Computed values

crystal  symmetry  case  method  net magnetic moment μ [μ_B/atom]
orthorhombic Zn3Ti2Zr3  Immm, orthorhombic  -  r2SCAN meta-GGA  0.17
Sc4AlN3  P63/mmc  -  r2SCAN meta-GGA  0.00
monoclinic Ba2K2SCl4  P21/m, monoclinic  -  r2SCAN meta-GGA  0.00
cubic Hf3YN4  Pm-3m, cubic  -  r2SCAN meta-GGA  0.00
triclinic V5ZrAg2Te8  P-1, triclinic  -  r2SCAN meta-GGA  0.00
tetragonal AgPd2Cr  P4/mmm, tetragonal  under an applied pressure of 8 GPa  rVV10  0.85
monoclinic Bi4La2O9  C2, monoclinic  -  r2SCAN meta-GGA  0.00
tetragonal Ru2FeTa3  P4/mmm, tetragonal  -  r2SCAN meta-GGA  0.00